Hg2In4O2SeS4Cl2 (Pm) was studied in r²SCAN+rVV10, where its unit-cell volume (30 atoms) equals 702.9 Å³. Within hybrid DFT (HSE06), BaPbTi2O6 (P4mm) is found to have a unit cell volume (Z = 1) of 135.9 Å³ and a volume per atom of 13.59 Å³. Within r²SCAN+rVV10, MoP3S2 (P2/m) is found to have a unit-cell volume (Z = 4) of 484.6 Å³ and a volume per atom of 20.19 Å³. Within SOGGA, In2Al (P4/mmm, no. 123) is found to have a unit cell volume of 69.05 Å³, a number of atoms in the cell of 3 and a volume per atom of 23.02 Å³. Within DFT (PBE), Cs2AgCrCl6 (P-3m1) is found to have a cell volume of 313.1 Å³ and a number of formula units Z of 1. Within hybrid DFT (HSE06), YAg5Sb (P4/mmm) (remark: doubtful: it relaxed to a cell whose proportions differ from the given one's by over 8%) is found to have a unit cell volume of 156.0 Å³ and a number of formula units Z of 1. ZrGaH3 (Cmcm, no. 63) was studied in DFT (PBEsol), where its volume of the unit cell equals 202.9 Å³, its number of formula units Z equals 4 and its volume per atom equals 10.14 Å³. Within DFT (r2SCAN), K2LiRhH6 (Fm-3m, no. 225) is found to have a unit cell volume of 472.8 Å³ and a number of atoms in the cell of 40. RuCoAl2 (P4/mmm) was studied in DFT (r2SCAN), where its volume of the unit cell equals 49.36 Å³ and its number of atoms in the cell equals 4. Cd2Ta2O7 (C2/m, no. 12) was studied in DFT (r2SCAN), where its cell volume V (22 atoms) equals 343.1 Å³. TaC (P-62m, no. 189) was studied in DFT (r2SCAN), where its unit cell volume equals 73.00 Å³, its number of formula units Z equals 3 and its volume per atom equals 12.17 Å³. Ta2TiSi3C6 (P3m1, no. 156) was studied in DFT (PBEsol), where its unit cell volume (12 atoms) equals 143.3 Å³.